Calculated properties

According to DFT-r2SCAN, the (0 0 1) Ir1 Rh4 Y5 surface (space group P4/mmm, #123) (outermost layer half a layer of Rh, subsurface Y, Rh, Y, Rh, Y and Ir) has a work function of 3.6 eV.
According to r2SCAN+SOC, the (1 0 0) Nb1 Pd1 Ta1 surface (space group P4/nmm, #129) (thickness t = 8.2 Å) has a work function of 3.9 eV.
According to DFT (LDA), the (001) surface of ScB4 (space group P4/mbm) has a work function of 4.1 eV.
At the DFT-r2SCAN level, the (1 1 0) omega-IrCu2Al7 surface shows a work function of 4.1 eV.
According to DFT-r2SCAN, the (0 0 1) Au2 Mg3 Sn1 surface (space group P4/mmm, #123) (outermost layer Sn, subsurface Mg) has a work function of 4.4 eV.
According to DFT-r2SCAN, the (0 1 0) Ca1 Ge1 N1 surface (space group C2/m, #12) has a work function of 4.3 eV.
According to DFT-r2SCAN, the (2 1 0) face of ullmannite (NiSbS) (outermost layer 2 S, subsurface Ni) has a work function of 4.9 eV.
According to DFT-r2SCAN, the (11-20) surface of Co3PdNi2 (space group P3m1) (7.6 Å film) has a work function of 4.3 eV.
According to DFT-r2SCAN, the (001) surface of Ba5Sn3 (space group I4/mcm) (ending in Sn over 2 Ba) has a work function of 3.8 eV.
According to r2SCAN+SOC, the (1 1 0) Pd1 Rh1 Y2 surface (space group Fm-3m, #225) (thickness t = 4.8 Å) (remark: doubtful) has a work function of 3.1 eV.
At the r2SCAN+rVV10 level, the (2 1 1) cubic BaNbO3 surface shows a work function of 2.6 eV.
According to DFT-r2SCAN, the (1 1 2) Co1 Fe3 Sc2 surface (space group Cmcm, #63) has a work function of 3.4 eV.
At the DFT-r2SCAN level, the (1 0 0) Al2 Cu9 Y3 surface (space group Immm, #71) shows a work function of 4.0 eV.
According to DFT-PBEsol, the (1 0 1) Rh3 Si1 surface (space group I4/mcm, #140) (thickness t = 8.6 Å) has a work function of 5.0 eV.
At the DFT-HSE06 level, the (110) surface of CsCl-type LaTl (space group Pm-3m) (8.3 Å film) shows a work function of 3.3 eV.
According to DFT-r2SCAN, the (21-30) In1 Mg1 Sc1 surface (space group P6_3/mmc, #194) has a work function of 4.0 eV.
At the DFT-r2SCAN level, the (10-10) Hf6 Pt1 Sb2 surface (space group P-62m, #189) shows a work function of 4.1 eV.
According to rev-vdW-DF2, the (1 1 0) Ru3 V2 Zr1 surface (space group P4/mmm, #123) (thickness t = 8.4 Å) has a work function of 4.6 eV.
According to DFT-r2SCAN, the (10-17) Ge3 Ni5 Sr2 surface (space group R-3m, #166) (spin polarisation off) has a work function of 3.7 eV.
According to DFT-r2SCAN, the (1 1 0) Ca1 La4 Zn5 surface (space group P4/mmm, #123) (thickness t = 10.4 Å) has a work function of 2.9 eV.
At the r2SCAN+rVV10 level, the (10-11) surface of Eu2PI (space group R-3m) (ending in I over Eu) shows a work function of 3.5 eV.
According to DFT-r2SCAN, the (1 0 7) Co3 Ni4 surface (space group I4/mmm, #139) (outermost layer Co3 Ni4, subsurface Co3 Ni4) has a work function of 5.0 eV.
According to DFT-r2SCAN, the (1 0 1) Ir4 Mn1 surface (space group I4/m, #87) (outermost layer half a layer of Mn, subsurface Ir) has a work function of 4.6 eV.
At the DFT-r2SCAN level, the (0 0 1) La1 O1 Sn1 surface (space group P4/nmm, #129) (outermost layer Sn, subsurface Sn) shows a work function of 4.4 eV.
According to DFT-r2SCAN, the (0001) Bi3 Cu1 Zr5 surface (space group P6_3/mcm, #193) (outermost layer Zr (out of Zr2Cu), subsurface Zr3Bi3) has a work function of 3.2 eV.
According to DFT-r2SCAN, the (1 0 1) Mo1 Pt5 V4 surface (space group P4/mmm, #123) (thickness t = 10.6 Å) (remark: doubtful: the cell isn't fully relaxed) has a work function of 4.5 eV.
At the MVS level, the (0 0 1) Mo8 Nb1 Ta2 surface (space group C2/m, #12) (thickness t = 20.5 Å) shows a work function of 3.7 eV.
At the r2SCAN+rVV10 level, the (10-1) surface of KNbPdTe3 (space group P21/m) (ending in PdTe over Te) shows a work function of 4.1 eV.
According to optB88-vdW, a film with its surfaces parallel to the (010) planes of Hf2 In3 Zr1 (approximately 13 Å in thickness, {110}-oriented with respect to the parent tetragonal axes) has a work function of 4.2 eV.
At the DFT-r2SCAN level, the (11-20) Ga2 Ni1 Zr6 surface (space group P-62m, #189) (outermost layer Zr, subsurface 2 Zr) shows a work function of 3.6 eV.
According to DFT-r2SCAN, the (20-21) surface of InSn4 (space group P6/mmm) has a work function of 4.2 eV.
According to DFT-r2SCAN, the (1 1 1) B2 YIr surface (space group Pm-3m, #221) (outermost layer Y, subsurface Ir) has a work function of 2.6 eV.